Q: What does r2SCAN meta-GGA give for ErHg2 in P6/mmm?
A: The DOS at the Fermi level is 0.49 per eV per atom.

Q: What does r2SCAN + SOC give for conduction electrons in barium monosilicide in Cmcm (remark: The undoped crystal's own electrons and holes change the coefficient by 10 μV/K or more up to 10²¹ per cm³ at 300 K, up to 10²¹ at 600 K and up to 10²¹ at 900 K, and the second set's often at heavier doping and lower temperature too. Those values hang on the overlap, and on giving electrons and holes the same relaxation time. r2SCAN can close a real gap. HSE06 gives these bands no gap)?
A: The maximum power factor per unit relaxation time (PF/τ) at 300 K is 0.77 ×10¹⁰ W/(m K² s), the maximum power factor per unit relaxation time (PF/τ) at 600 K is 5.0 ×10¹⁰ W/(m K² s) and the maximum power factor per unit relaxation time (PF/τ) at 900 K is 11 ×10¹⁰ W/(m K² s).

Q: What does r2SCAN+rVV10 give for Ga2TeSe4 in I4/m (at a temperature of 300 K)?
A: The lattice thermal conductivity is 4.7 W/m·K, the κL (isotopically pure) is 4.8 W/m·K, the κ_lat (grain size 100 nm) is 2.8 W/m·K, the lattice thermal diffusivity is 3.1 mm²/s, the CV is 1.53 MJ/(m³ K) and the heat-capacity-weighted anharmonic phonon linewidth as a percentage of frequency is 1.2.

Task: estimate the HSE06 hybrid DFT result for ZrZnPN in R-3m.
Answer: calculated minimum direct band gap 1.74 eV and calculated band gap including spin-orbit coupling 0.58 eV

Q: What does r2SCAN meta-GGA give for Sr2Pt3Ge in R-3m?
A: The spectral reflectance R(λ) at 450 nm is 51 %, the spectral reflectance R(λ) at 550 nm is 59 %, the spectral reflectance R(λ) at 633 nm is 65 % and the spectral reflectance R(λ) at 650 nm is 65 %.

Task: estimate the r2SCAN + SOC result for Sn2Te5 in C2/m (remark: The undoped crystal's own electrons and holes change the coefficient by 10 μV/K or more up to 10¹⁸ per cm³ at 300 K, up to 10¹⁹ at 600 K and up to 10¹⁹ at 900 K, and the second set's often at heavier doping and lower temperature too. Those values hang on the gap, and on giving electrons and holes the same relaxation time. r2SCAN usually makes a gap too narrow. HSE06 gives these bands a gap of 0.32 eV).
Answer: intrinsic S(300 K) along the σ_max axis 147 uV/K, intrinsic S(600 K) along the σ_max axis 114 uV/K, intrinsic S(900 K) along the σ_max axis 91 uV/K, Seebeck coefficient α without doping (second most conductive axis, T = 300 K) -159 uV/K, Seebeck coefficient α without doping (second most conductive axis, T = 600 K) -102 uV/K and Seebeck coefficient α without doping (second most conductive axis, T = 900 K) -40 uV/K

Task: estimate the r2SCAN meta-GGA result for ordered ZnSn0.5Ge0.5N2 in Pmn2_1 (at a temperature of 600 K).
Answer: κ_lat (a axis) 21 W/m·K, b-axis lattice thermal conductivity 17 W/m·K and κL,c 20 W/m·K

Q: What does r2SCAN meta-GGA give for Mn2Co2NiPtAl2 in P-4m2?
A: The enthalpy of formation is -0.60 eV atom⁻¹.

Q: What does r2SCAN+U give for NiPdF4 in P2_1?
A: The max. atomic moment is 1.75 Bohr magnetons, the magnetisation μ0M is 0.00 T and the lowest energy among non-FM spin configurations, referenced to FM is -15 meV per magnetic atom.

Q: What does r2SCAN meta-GGA give for Sc4N3 in C2/c (spin-orbit: if heavy)?
A: The r2SCAN resistivity of a square wire of width 8 nm at 300 K, including any spin-orbit correction is 44.3 μΩ·cm.

Q: What does r2SCAN + SOC give for conduction electrons in K2ZnTe2 in Ibam?
A: The thermopower at 600 K for a doping level of 1e+18 cm⁻³ is -586 uV/K, the thermopower at 600 K for a doping level of 1e+19 cm⁻³ is -388 uV/K, the thermopower at 600 K for a doping level of 1e+20 cm⁻³ is -199 uV/K and the thermopower at 600 K for a doping level of 1e+21 cm⁻³ is -78 uV/K.

Task: estimate the r2SCAN meta-GGA result for Hf4MnIr3 in I4/mmm.
Answer: spectral reflectance R(λ) at 450 nm 50 %, spectral reflectance R(λ) at 550 nm 51 %, spectral reflectance R(λ) at 633 nm 51 % and spectral reflectance R(λ) at 650 nm 50 %

Q: What does HSE06 hybrid DFT give for S on Si's site next to interstitial Ni in diamond cubic Si in Fd-3m?
A: The (+/2+) double donor level above the valence band is 0.49 eV, the (+/2+) double donor level below the conduction band is 0.65 eV, the (0/+) donor level above the valence band is 0.53 eV and the donor ionization energy (0/+) is 0.61 eV.

Task: estimate the r2SCAN meta-GGA result for MnNi4Ga3 in R-3m.
Answer: volume dependence of the magnetic moment, ∂ln m/∂ln V 0.49 and bulk modulus B 169 GPa

Task: estimate the r2SCAN+rVV10 result for Y3P in Pnma.
Answer: Vzz(P) -2.19 ×10²¹ V/m² and P quadrupolar asymmetry parameter ηQ 0.24

Task: estimate the r2SCAN meta-GGA result for Mg2Cd2ZnTe5 in R3m.
Answer: enthalpy of formation -0.57 eV atom⁻¹

Task: estimate the r2SCAN + SOC result for ordered HgSn0.5Si0.5P2 in I-4 (remark: The undoped crystal's own electrons and holes change the coefficient by 10 μV/K or more up to 10¹⁸ per cm³ at 900 K, and the second set's often at heavier doping and lower temperature too. Those values hang on the gap, and on giving electrons and holes the same relaxation time. r2SCAN usually makes a gap too narrow. HSE06 gives these bands a gap of 1.17 eV).
Answer: intrinsic a-axis conductivity normalised by the relaxation time τ at 600 K 0.0024 ×10¹⁸ per Ω m s, intrinsic a-axis conductivity normalised by the relaxation time τ at 900 K 0.058 ×10¹⁸ per Ω m s, ratio of c-axis electrical conductivity to relaxation time at 600 K without doping 0.0024 ×10¹⁸ per Ω m s and ratio of c-axis electrical conductivity to relaxation time at 900 K without doping 0.056 ×10¹⁸ per Ω m s

Task: estimate the r2SCAN+rVV10 shifted to the HSE06 gap result for C16H12BrN in C2.
Answer: direct absorption onset at α = 1 μm⁻¹ 4.78 eV, calculated onset energy in excess of the band gap Eg 0.05 eV, direct absorption onset at α = 10 μm⁻¹ 4.86 eV, α at 589 nm (direct transitions only) 0.00 per μm and theoretical maximum power conversion efficiency of a 0.5 μm thick solar cell from direct absorption 0.0 %

Task: estimate the r2SCAN+rVV10 result for CuAs4S3Cl in Pbcm.
Answer: electron effective mass me* along the a direction 0.54 mₑ, conduction-band effective mass along c 0.89 mₑ and b-axis electron effective mass 1.8 mₑ

Q: What does r2SCAN meta-GGA give for MgGeP in P-3m1?
A: The average Bader charge of Mg is 1.62 e, the average Bader charge of Ge is 0.20 e and the average Bader charge of P is -1.82 e.

Task: estimate the r2SCAN meta-GGA result for ScMgHfFe in P4mm.
Answer: volume dependence of the magnetic moment, ∂ln m/∂ln V 1.44 and bulk modulus B 66.7 GPa

Q: What does r2SCAN+rVV10 give for SrGe2Br6 in P2_1/c?
A: The Ge NQCC (absolute value) is 15.7 MHz and the highest ν_NQR(Ge) is 2.62 MHz.

Q: What does r2SCAN+rVV10 give for Sr3In2P4 in Pnnm (at a temperature of 300 K)?
A: The cutoff frequency for 50% of the phonon heat transport in 100 nm grains is 58 1/cm and the cutoff frequency for 90% of the phonon heat transport in 100 nm grains is 131 1/cm.

Task: estimate the r2SCAN+rVV10 result for Ca2PbI6 in R-3m.
Answer: CBM effective mass 0.44 mₑ